- Zr6RhCu5 (Cmmm): DFT (r2SCAN) formation energy relative to the convex hull 57 meV/atom, cohesive energy per atom 5.15 eV atom⁻¹, density of states at the Fermi level 0.76 per eV per atom, unrenormalised electronic heat capacity coefficient 21.4 mJ/(mol K²), volumetric mass density 7.72 g/cm^3